Formula, Symmetry, Theory, Result
IrSb2, P21/c, r2SCAN, phonon-induced slope of Eg(T) at 300 K without thermal expansion -0.50 meV/K; band gap ZPR at fixed lattice parameters -61 meV; electron-phonon renormalization of the band gap at 300 K (fixed lattice) -173 meV
chalcopyrite BeSnP2, -, r2SCAN, implicit (volume expansion) part of the temperature derivative of the energy gap at 300 K 0.02 meV/K; lattice expansion contribution to the zero-point renormalization of the band gap 13 meV; thermal expansion contribution to the band gap renormalization at 300 K (including zero-point expansion) 14 meV
fluorite-type strontium fluoride, -, r2SCAN, phonon-induced slope of Eg(T) at 300 K without thermal expansion -1.73 meV/K; band gap ZPR at fixed lattice parameters -683 meV; electron-phonon renormalization of the band gap at 300 K (fixed lattice) -981 meV
delafossite YCuO2, R-3m, r2SCAN, implicit (volume expansion) part of the temperature derivative of the energy gap at 300 K 0.02 meV/K; lattice expansion contribution to the zero-point renormalization of the band gap 5 meV; thermal expansion contribution to the band gap renormalization at 300 K (including zero-point expansion) 10 meV